Calculated properties

We ran DFT-r2SCAN on LaAl(BO3)2 (space group R-3) and found that its stiffness coefficient c11 is 346 GPa, its stiffness coefficient c12 is 126 GPa, its stiffness coefficient c13 is 108 GPa, its stiffness coefficient c33 is 179 GPa, its stiffness coefficient c44 is 46.5 GPa and its stiffness coefficient c14 is 21.7 GPa.
We ran r2SCAN+U on MnO₁₁Rb₂U₃ (space group R3̄c) and found that its stiffness coefficient c11 is 197 GPa, its stiffness coefficient c12 is 124 GPa, its stiffness coefficient c13 is 52.8 GPa, its stiffness coefficient c33 is 141 GPa, its stiffness coefficient c44 is 44.1 GPa and its stiffness coefficient c14 is -0.9 GPa.
We ran DFT-r2SCAN on C₆Cs₂FeN₆Na (space group P2₁/c) and found that its stiffness coefficient c44 is 7.0 GPa, its stiffness coefficient c55 is 5.7 GPa, its stiffness coefficient c66 is 12.5 GPa, its stiffness coefficient c15 is -0.4 GPa, its stiffness coefficient c25 is -0.2 GPa and its stiffness coefficient c35 is -0.1 GPa.
We ran DFT-r2SCAN on O₆RhRuSr₂ (space group R3̄) and found that its stiffness coefficient c11 is 278 GPa, its stiffness coefficient c12 is 161 GPa, its stiffness coefficient c13 is 127 GPa, its stiffness coefficient c33 is 248 GPa, its stiffness coefficient c44 is 71.8 GPa and its stiffness coefficient c14 is 4.0 GPa.
We ran r2SCAN+U on Ba₄Mn₂O₉Sr (space group P321) and found that its stiffness coefficient c11 is 152 GPa, its stiffness coefficient c12 is 64.7 GPa, its stiffness coefficient c13 is 47.3 GPa, its stiffness coefficient c33 is 227 GPa, its stiffness coefficient c44 is 39.4 GPa and its stiffness coefficient c14 is 0.1 GPa.
When Bi2ZnPdO6 (space group R3) is calculated with DFT-r2SCAN, the stiffness coefficient c11 is 206 GPa, the stiffness coefficient c12 is 135 GPa, the stiffness coefficient c13 is 68.9 GPa, the stiffness coefficient c33 is 137 GPa, the stiffness coefficient c44 is 39.5 GPa and the stiffness coefficient c14 is 14.0 GPa.
When FeMnTaTi (space group F4̄3m) is calculated with DFT-r2SCAN, the stiffness coefficient c11 is 463 GPa, the stiffness coefficient c12 is 114 GPa and the stiffness coefficient c44 is 93.7 GPa.
When AsSb (space group R3m) is calculated with r2SCAN+rVV10, the stiffness coefficient c11 is 117 GPa, the stiffness coefficient c12 is 34.7 GPa, the stiffness coefficient c13 is 27.2 GPa, the stiffness coefficient c33 is 41.3 GPa, the stiffness coefficient c44 is 38.5 GPa and the stiffness coefficient c14 is -23.1 GPa.
We ran DFT-r2SCAN on Ga₂LaRh₂Sc (space group P3̄m1) and found that its stiffness coefficient c11 is 175 GPa, its stiffness coefficient c12 is 92.5 GPa, its stiffness coefficient c13 is 65.4 GPa, its stiffness coefficient c33 is 126 GPa, its stiffness coefficient c44 is 40.8 GPa and its stiffness coefficient c14 is 19.9 GPa.
When Ir₇Ni₃ (space group C2/m) is calculated with DFT-r2SCAN, the stiffness coefficient c11 is 538 GPa, the stiffness coefficient c12 is 237 GPa, the stiffness coefficient c13 is 170 GPa, the stiffness coefficient c22 is 472 GPa, the stiffness coefficient c23 is 232 GPa and the stiffness coefficient c33 is 524 GPa.
When Al₃HfIr₂NiTi₂ (space group Amm2) is calculated with DFT-r2SCAN, the stiffness coefficient c44 is 86.8 GPa, the stiffness coefficient c55 is 115 GPa and the stiffness coefficient c66 is 108 GPa.
We ran DFT-r2SCAN on CoHfSi (space group Pnma) and found that its stiffness coefficient c11 is 325 GPa, its stiffness coefficient c12 is 90.9 GPa, its stiffness coefficient c13 is 125 GPa, its stiffness coefficient c22 is 267 GPa, its stiffness coefficient c23 is 158 GPa and its stiffness coefficient c33 is 298 GPa.